Calculated properties

According to r²SCAN+U, Sr4CaYCu4Co2O14 [C2/m] has a resistivity times mean free path along worst axis of 356 ×10⁻¹⁶ Ω m² and a spin polarisation of current of -3 %.

According to r2SCAN, Sc5TiAs6 [C2/m] has a resistivity times mean free path along worst axis of 30.9 ×10⁻¹⁶ Ω m².